Task: estimate the r2SCAN+SOC result for Rh<sub>3</sub>Cr [Pmmn, No. 59].
Answer: magnetic anisotropy constant 0.56 MJ/m³ and magnetic anisotropy energy 0.19 meV per magnetic atom

Task: estimate the r2SCAN+SOC result for ordered Na<sub>1.5</sub>Li<sub>0.5</sub>MnO<sub>3</sub> [C2/m, No. 12].
Answer: magnetic anisotropy constant 0.049 MJ/m³, magnetic anisotropy energy 0.018 meV per magnetic atom and spin magnetisation 0.60 T

Task: estimate the r2SCAN+SOC result for Au<sub>3</sub>CoTi<sub>8</sub> [P4/mmm, No. 123].
Answer: magnetic anisotropy constant -0.19 MJ/m³ and magnetic anisotropy energy -0.23 meV per magnetic atom

Task: estimate the r2SCAN+SOC result for InVSc<sub>2</sub>N [P4/mmm, No. 123].
Answer: magnetic anisotropy constant -0.15 MJ/m³ and magnetic anisotropy energy -0.074 meV per magnetic atom

Q: What does r2SCAN+SOC give for Ni<sub>14</sub>VSi [P4/mmm, No. 123]?
A: The magnetic anisotropy constant is 0.12 MJ/m³, the magnetic anisotropy energy is 0.0096 meV per magnetic atom, the magnetic anisotropy field is 0.72 T, the magnetic hardness parameter is 0.93, the bound on the energy product is 34 kJ/m³ and the spin magnetisation is 0.41 T.

Q: What does r2SCAN+SOC give for ordered Zr<sub>0.2</sub>Ti<sub>0.8</sub>Fe [P4/mmm, No. 123]?
A: The magnetic anisotropy constant is 0.14 MJ/m³, the magnetic anisotropy energy is 0.024 meV per magnetic atom, the magnetic anisotropy field is 1.4 T, the magnetic hardness parameter is 1.74, the bound on the energy product is 11 kJ/m³ and the spin magnetisation is 0.24 T.

Task: estimate the r2SCAN+SOC result for ordered Fe<sub>2</sub>CoGe<sub>0.5</sub>Si<sub>0.5</sub> [P-4m2, No. 115].
Answer: magnetic anisotropy constant 0.050 MJ/m³, magnetic anisotropy energy 0.0046 meV per magnetic atom and spin magnetisation 1.45 T

Q: What does r2SCAN+SOC give for Ti<sub>2</sub>CrNa<sub>2</sub>S<sub>6</sub> [C2/m, No. 12]?
A: The magnetic anisotropy constant is 0.013 MJ/m³, the magnetic anisotropy energy is 0.017 meV per magnetic atom and the spin magnetisation is 0.22 T.

Q: What does r2SCAN+SOC give for Cr2FeFrO8 [P-3, trigonal]?
A: The magnetic anisotropy constant is 0.036 MJ/m³ and the magnetic anisotropy energy is 0.047 meV per magnetic atom.

Q: What does r2SCAN+SOC give for MnCaRb<sub>2</sub>Cl<sub>6</sub> [Fm-3m, No. 225]?
A: The magnetic anisotropy constant is -0.015 MJ/m³ and the magnetic anisotropy energy is -0.026 meV per magnetic atom.

Q: What does r2SCAN+SOC give for VScLiCl<sub>6</sub> [P-31c, No. 163]?
A: The magnetic anisotropy constant is 0.011 MJ/m³, the magnetic anisotropy energy is 0.014 meV per magnetic atom and the spin magnetisation is 0.18 T.

Q: What does r2SCAN+SOC give for Fe<sub>3</sub>MnTi<sub>2</sub> [R-3m, No. 166]?
A: The magnetic anisotropy constant is 0.48 MJ/m³, the magnetic anisotropy energy is 0.061 meV per magnetic atom, the magnetic anisotropy field is 1.2 T, the magnetic hardness parameter is 0.79, the bound on the energy product is 192 kJ/m³ and the spin magnetisation is 0.98 T.

Q: What does r2SCAN+SOC give for Pt<sub>5</sub>Pd<sub>3</sub> [P4/mmm, No. 123]?
A: The magnetic anisotropy constant is 1.14 MJ/m³, the magnetic anisotropy energy is 0.11 meV per magnetic atom and the spin magnetisation is 0.19 T.

Q: What does r2SCAN+SOC give for Mn<sub>2</sub>ZnF<sub>6</sub> [Pnnm, No. 58]?
A: The magnetic anisotropy constant is 0.011 MJ/m³.

Task: estimate the r2SCAN+SOC result for Ir<sub>2</sub>Sr<sub>3</sub>O<sub>9</sub> [R-3c, No. 167].
Answer: magnetic anisotropy constant 19.0 MJ/m³

Task: estimate the r2SCAN+SOC result for Fe<sub>3</sub>MnV<sub>4</sub> [P4/mmm, No. 123].
Answer: magnetic anisotropy constant -0.12 MJ/m³, magnetic anisotropy energy -0.0094 meV per magnetic atom and spin magnetisation 0.29 T

Q: What does r2SCAN+SOC give for CrHfC [P-62m, No. 189]?
A: The magnetic anisotropy constant is -0.56 MJ/m³, the magnetic anisotropy energy is -0.12 meV per magnetic atom and the spin magnetisation is 0.49 T.

Q: What does r2SCAN+SOC give for Mn<sub>2</sub>OsC<sub>6</sub>N<sub>6</sub> [P-31m, No. 162]?
A: The magnetic anisotropy constant is 0.16 MJ/m³ and the magnetic anisotropy energy is 0.11 meV per magnetic atom.

Q: What does r2SCAN+SOC give for Fe<sub>2</sub>Se<sub>3</sub> [C2/m, No. 12]?
A: The magnetic anisotropy constant is 0.68 MJ/m³ and the magnetic anisotropy energy is 0.21 meV per magnetic atom.

Task: estimate the r2SCAN+SOC result for Ni2RuIr2 [Immm].
Answer: magnetic anisotropy constant 2.24 MJ/m³, magnetic anisotropy energy 0.45 meV per magnetic atom, magnetic anisotropy field 26 T, magnetic hardness parameter 7.72, bound on the energy product 9 kJ/m³ and spin magnetisation 0.22 T

Q: What does r2SCAN+SOC give for Li2MnVF6 [R3]?
A: The magnetic anisotropy constant is -0.018 MJ/m³, the magnetic anisotropy energy is -0.0061 meV per magnetic atom and the spin magnetisation is 0.21 T.

Q: What does r2SCAN+SOC give for Rh<sub>5</sub>Cr<sub>2</sub>Ge [Pbam, No. 55]?
A: The magnetic anisotropy constant is 0.13 MJ/m³, the magnetic hardness parameter is 0.89, the bound on the energy product is 42 kJ/m³ and the spin magnetisation is 0.46 T.

Task: estimate the r2SCAN+SOC result for CrRh3Ga2 [P-3m1].
Answer: magnetic anisotropy constant 0.38 MJ/m³ and magnetic anisotropy energy 0.20 meV per magnetic atom

Task: estimate the r2SCAN+SOC result for Rh<sub>6</sub>Ni<sub>5</sub>Cr [Cmmm, No. 65].
Answer: magnetic anisotropy constant 2.03 MJ/m³, magnetic anisotropy energy 0.32 meV per magnetic atom, magnetic anisotropy field 11 T, magnetic hardness parameter 3.33, bound on the energy product 46 kJ/m³ and spin magnetisation 0.48 T